Calculated properties

Compound & Space group & Method & Result \\
\hline
intermetallic Hf2Pd9Al & P4/mmm & r2SCAN meta-GGA & Hf 5d PDOS per atom integrated over occupied states 2.7; Hf 5d-band center vs. E_F (occupied states) -3.18 eV; Pd 4d PDOS per atom integrated over occupied states 9.3; Pd 4d-band center vs. E_F (occupied states) -3.03 eV; Al 3p PDOS per atom integrated over occupied states 1.9; Al 3p-band center vs. E_F (occupied states) -3.90 eV \\
KZn2TlSb2 & P-3m1 & r2SCAN+rVV10 & Tl 6p PDOS per atom integrated over occupied states 1.3; Sb 5s PDOS per atom integrated over occupied states 1.7; centre of gravity of the occupied Sb 5s states with respect to the top of the valence band -9.10 eV; Sb 5p PDOS per atom integrated over occupied states 4.3; centre of gravity of the occupied Sb 5p states with respect to the top of the valence band -2.13 eV \\
intermetallic BaCuAl & Pnma & r2SCAN meta-GGA & Ba 5p PDOS per atom integrated over occupied states 6.0; Ba 5p-band center vs. E_F (occupied states) -13.98 eV; Cu 3d PDOS per atom integrated over occupied states 9.8; Cu 3d-band center vs. E_F (occupied states) -3.15 eV; Al 3p PDOS per atom integrated over occupied states 2.8; Al 3p-band center vs. E_F (occupied states) -2.18 eV \\
indium gallium telluride (InGa2Te4) & P-42m & r2SCAN+rVV10 & Te 5s PDOS per atom integrated over occupied states 1.7; Te 5s-band center vs. E_F (occupied states) -12.29 eV; Te 5p PDOS per atom integrated over occupied states 4.2; Te 5p-band center vs. E_F (occupied states) -3.84 eV \\
intermetallic AgSn & Cmcm & r2SCAN meta-GGA & Ag 4d PDOS per atom integrated over occupied states 9.8; Ag 4d-band center vs. E_F (occupied states) -5.35 eV; Sn 5s PDOS per atom integrated over occupied states 1.8; Sn 5s-band center vs. E_F (occupied states) -6.92 eV; Sn 5p PDOS per atom integrated over occupied states 2.6; Sn 5p-band center vs. E_F (occupied states) -3.16 eV \\
copper chromium rhodium selenide (CuCrRhSe4) & Imma & r2SCAN meta-GGA & Cu 3d PDOS per atom integrated over occupied states 9.6; Cu 3d-band center vs. E_F (occupied states) -2.42 eV; Cr 3d PDOS per atom integrated over occupied states 4.8; Cr 3d-band center vs. E_F (occupied states) -2.19 eV; Rh 4d PDOS per atom integrated over occupied states 7.9; Rh 4d-band center vs. E_F (occupied states) -2.56 eV \\
C20H14O2S2 & C2/c & r2SCAN+rVV10 & S 3p PDOS per atom integrated over occupied states 3.6; centre of gravity of the occupied S 3p states with respect to the top of the valence band -3.91 eV \\
Cu2GeF8 & C2/m & r2SCAN+U+rVV10 & Cu 3d PDOS per atom integrated over occupied states 9.1; centre of gravity of the occupied Cu 3d states with respect to the top of the valence band -2.31 eV; Ge 4s PDOS per atom integrated over occupied states 0.5; centre of gravity of the occupied Ge 4s states with respect to the top of the valence band -8.05 eV; Ge 4p PDOS per atom integrated over occupied states 0.7; centre of gravity of the occupied Ge 4p states with respect to the top of the valence band -5.07 eV \\
intermetallic La6RhAu3 & P21/c & r2SCAN meta-GGA & Au 5d PDOS per atom integrated over occupied states 9.5; Au 5d-band center vs. E_F (occupied states) -5.11 eV \\
intermetallic Y4CoPd3 & Pmm2 & r2SCAN meta-GGA & Y 4d PDOS per atom integrated over occupied states 2.0; Y 4d-band center vs. E_F (occupied states) -2.03 eV; Pd 4d PDOS per atom integrated over occupied states 9.3; Pd 4d-band center vs. E_F (occupied states) -3.44 eV; Co 3d PDOS per atom integrated over occupied states 7.9; Co 3d-band center vs. E_F (occupied states) -1.58 eV \\
Rb2CeUTe4 & P2/m & r2SCAN+rVV10 & Rb 4p PDOS per atom integrated over occupied states 6.0; centre of gravity of the occupied Rb 4p states with respect to the top of the valence band -12.15 eV; Ce 5d PDOS per atom integrated over occupied states 1.8; Ce 4f PDOS per atom integrated over occupied states 1.2; centre of gravity of the occupied Ce 4f states with respect to the top of the valence band -0.65 eV; U 6d PDOS per atom integrated over occupied states 1.9 \\
intermetallic La5Y4Mg & P4/mmm & r2SCAN meta-GGA & La 5d PDOS per atom integrated over occupied states 2.5; La 5d-band center vs. E_F (occupied states) -0.98 eV; La 4f PDOS per atom integrated over occupied states 0.1; La 4f-band center vs. E_F (occupied states) -0.57 eV; Y 4d PDOS per atom integrated over occupied states 1.9; Y 4d-band center vs. E_F (occupied states) -0.82 eV \\